Computed values

Calculations on Rb2Tl2HgMn5Te8 (#32) with Boltzmann equation in r2SCAN+rVV10 (remark: without scattering by spins) yield a highest-to-lowest directional ratio of lattice thermal conductivity κ_l at 300 K obtained by solving the BTE with r2SCAN force constants of 1.97, a r2SCAN BTE phonon thermal conductivity κ_ph in the direction of poorest heat conduction at 300 K of 0.15 W m⁻¹ K⁻¹ and an average κ_lat (r2SCAN+vdW, 300 K) of 0.23 W m⁻¹ K⁻¹.

Calculations on zinc-blende boron arsenide with Boltzmann equation in r2SCAN yield a highest-to-lowest directional ratio of lattice thermal conductivity κ_l at 300 K obtained by solving the BTE with r2SCAN force constants of 1.00, a r2SCAN BTE phonon thermal conductivity κ_ph in the direction of poorest heat conduction at 300 K of 1408.43 W m⁻¹ K⁻¹, a mean phonon Γ/ω (r2SCAN, 300 K) of 0.0 % and a directionally averaged lattice thermal conductivity κ_L at 300 K from the r2SCAN phonon BTE of 1408.43 W m⁻¹ K⁻¹. Experimentally, it has a thermal conductivity of 1300 W/(m K) (cubic).